First-principles data

| crystal | space group | method | 365 nm k value of the film | n (film, λ = 365 nm) |
|---|---|---|---|---|
| ilmenite-type lithium metaarsenate | R-3, #148 | r2SCAN with the gap of HSE06, with independent particles | 0.00 | 1.87 |